Calculated properties

NaO3 (sodium oxide) (space group P21), +1% uniaxial strain parallel to [001] by DFT-r2SCAN (remark: doubtful: two programs disagree under PBEsol) => smallest first-neighbour distance of oxygen 1.340 Å, longest O bond length in the first coordination shell 1.351 Å